We ran r2SCAN+rVV10 on K$_2$PtS$_2$(011) grown on KLaO$_2$(10$\bar{1}$4) and found that its interfacial work of separation is 0.39 J/m², its shortest nearest-neighbor distance across the interface is 2.81 angstrom and its interface dipole is 0.01 eV.
We ran r2SCAN+U on MnTi3O8 (P63mc) and found that its B/G is 1.89, its longitudinal sound velocity is 7.88 km/s, its transverse elastic wave velocity v$_t$ is 4.38 km/s, its Debye sound velocity v$_D$ is 4.88 km/s, its Debye temperature T$_D$ is 654 K and its minimum lattice thermal conductivity is 1.9 W/mK.
When BaGdCuTeSe2 (Cmcm) is calculated with r2SCAN+rVV10 shifted to the HSE06 gap, the computed absorption onset relative to the band gap is 0.78 eV, the direct absorption onset at α = 10 μm⁻¹ is 3.07 eV, the α$_{direct}$ at λ = 589 nm is 0.35 per μm and the ideal solar cell efficiency for a 0.5 μm thick absorber with direct absorption only is 12.5 %.
When AsS (arsenic(II) sulfide) (Cmc2$_1$, No. 36) (external pressure of 4.5 GPa) is calculated with LDA, the N(E) within ~0.4 eV of E$_F$ is 0.368 states/eV per atom.
When AuPt$_2$S$_4$ (P2/m, No. 10) (temperature: 300 K) is calculated with r2SCAN, the percentage ratio of third-order to harmonic forces under classical thermal sampling is 14, the four-phonon percentage of the total scattering rate of heat-carrying phonons is 14 and the percentage of lattice thermal conductivity from wave-like tunnelling is 12.
We ran r2SCAN on VFeRuGa (F-43m) and found that its 450 nm reflectance is 67 %, its 550 nm reflectance is 64 %, its 633 nm reflectance is 65 % and its 650 nm reflectance is 65 %.
We ran r2SCAN+rVV10 on C22H18CuN2O18Yb2 (P-1) and found that its shear modulus G is 10.5 GPa, its Young's modulus is 27.0 GPa, its Poisson's ratio is 0.29, its density is 2.68 g/cm3, its hydrostatic bulk modulus is 19.7 GPa and its universal anisotropy factor A$_U$ is 3.0.
When Hf$_4$C$_2$BiTe (P$\bar{6}$m2, No. 187) is calculated with r2SCAN, the formation energy per atom is -0.8 eV per atom.
We ran r2SCAN on AlZn$_2$Au$_7$ (P3m1, No. 156) and found that its average QTAIM charge of Au is -0.47 e, its average QTAIM charge of Zn is 0.66 e and its average QTAIM charge of Al is 2.00 e.
When InAu$_3$Ni (I4mm, No. 107) (external pressure of 10 GPa) is calculated with r2SCAN, the (V − V$_0$)/V$_0$ is -6.083 %.
When YbCsBr$_3$ (Pm$\bar{3}$m, No. 221) is calculated with r2SCAN+SOC, the volume is 36 Å³ per atom.
In experiments on GaP (F-43m), the shear modulus is 56.5 GPa, the Young's modulus is 142 GPa, the Poisson's ratio is 0.31 (single crystal), the C11 is 140.5 GPa (zinc blende, 300 K) and the C12 is 62.03 GPa (zinc blende, 300 K). When 3C-gallium(III) phosphide is calculated with LAK, the shear modulus of a randomly oriented polycrystal is 55.7 GPa, the aggregate Young's modulus is 137 GPa, the orientation-averaged Poisson's ratio is 0.231, the C$_{11}$ is 140 GPa, the C$_{12}$ is 56.9 GPa and the C$_{13}$ is 56.9 GPa.
We ran r2SCAN on ZnZr$_2$P (P2$_1$/m, No. 11) and found that its 11 component of the elastic stiffness tensor in Voigt notation is 266 GPa, its 12 component of the elastic stiffness tensor in Voigt notation is 82.1 GPa, its 13 component of the elastic stiffness tensor in Voigt notation is 68.2 GPa, its 22 component of the elastic stiffness tensor in Voigt notation is 242 GPa, its 23 component of the elastic stiffness tensor in Voigt notation is 109 GPa and its 33 component of the elastic stiffness tensor in Voigt notation is 217 GPa.
We ran r2SCAN+U on Ni$_5$O$_6$ (C2/m, No. 12) and found that its bulk modulus is 165 GPa.
We ran r2SCAN on AgPt$_4$Pd$_5$ (P4/mmm, No. 123) and found that its unscreened free-electron (Drude) plasma energy is 5.95 eV, its minimum unscreened ħω_p over polarizations is 4.71 eV, its plasmonic quality factor −ε$_1$/ε$_2$ at 633 nm is 1.0, its solar absorptance α$_s$ (opaque) is 23 %, its visible light transmittance of a 10 nm film is 21 % and its bandwidth of hyperbolic dispersion is 0.00 eV.
When Al$_2$Cu$_4$ZrCa (P$\bar{6}$m2, No. 187) is calculated with r2SCAN (remark: metallic, and in good metals electrons carry most of the heat), the B/G is 1.69, the longitudinal sound velocity is 5.16 km/s, the transverse elastic wave velocity v$_t$ is 2.97 km/s, the Debye sound velocity v$_D$ is 3.30 km/s, the Debye temperature T$_D$ is 384 K and the minimum lattice thermal conductivity is 0.95 W/mK.
When Hf4BSe5 (C2/m) is calculated with r2SCAN, the N(E$_F$) including spin-orbit coupling is 0.25 per eV per atom.
We ran HSE06 on AlIrMnTa (F$\bar{4}$3m, No. 216) and found that its minimum optical phonon frequency ω$_{min}$ at the Γ point (imaginary modes negative) is 178.8 cm⁻¹.
When AlFe$_8$Ge$_2$Si$_8$ (P4/mmm, No. 123) is calculated with r2SCAN, the density is 6.28 g/cm3, the formation energy ΔE$_{cp}$ relative to the most competing phases is 73 meV per atom, the E$_{coh}$ per atom is 4.72 eV per atom and the total density of states (TDOS) at E$_F$ is 0.19 per eV per atom.
When LuAcS$_3$ (Cmcm, No. 63) is calculated with HISS, the minimum optical phonon frequency ω$_{min}$ at the Γ point (imaginary modes negative) is 54.59 cm⁻¹.
We ran r2SCAN on Al$_3$Sr$_3$Ge$_2$SbO$_{14}$ (P321, No. 150) and found that its n(Al 3p) per atom summed over filled states is 0.7, its occupied Al 3p band centre relative to the VBM is -3.15 eV, its n(Ge 4s) per atom summed over filled states is 0.5, its occupied Ge 4s band centre relative to the VBM is -6.82 eV, its n(Ge 4p) per atom summed over filled states is 1.0 and its occupied Ge 4p band centre relative to the VBM is -3.76 eV.
When potassium Kurrol's salt (KPO3) (P21/c) is calculated with r2SCAN, the b-axis hole mass m$_h$,b is 15 m_e and the effective mass of holes in the a direction is 39 m_e.
When Mn$_6$CrGe$_6$ (P6/mmm, No. 191) is calculated with r2SCAN, the σ$_{abs}$/V for a small spherical nanoparticle in water at λ = 400–700 nm is 13 μm²/μm³ and the σ$_{abs}$/V for a small spherical nanoparticle in water at λ = 700–1350 nm is 4.9 μm²/μm³.
When GaPt$_4$Ba$_2$Ge$_3$ (P$\bar{4}$m2, No. 115) is calculated with r2SCAN, the N_5d(E$_F$) of Ba in states/(eV·Ba atom) is 0.57, the N_5d(E$_F$) of Pt in states/(eV·Pt atom) is 0.35, the N_4s(E$_F$) of Ga in states/(eV·Ga atom) is 0.042, the N_4p(E$_F$) of Ga in states/(eV·Ga atom) is 0.70, the N_4s(E$_F$) of Ge in states/(eV·Ge atom) is 0.056 and the N_4p(E$_F$) of Ge in states/(eV·Ge atom) is 0.60.